Crystal & Space group & measured & Method & Shear modulus G [GPa] & E-modulus [GPa] & Poisson coefficient & D_calc [g/cm^3] & Bulk modulus [GPa] & Universal anisotropy index A^U \\
\hline
CaAl2O4 & P21/m & CaAl2O4 (P21/c): density = 2.981 g/cm³ (298 K) & DFT (r2SCAN) & 100 & 251 & 0.25 & 3.63 & 168 & 0.85 \\
Sc3CuS & Cmcm & - & DFT (r2SCAN) & 43.8 & 112 & 0.28 & 3.94 & 86.1 & 0.53 \\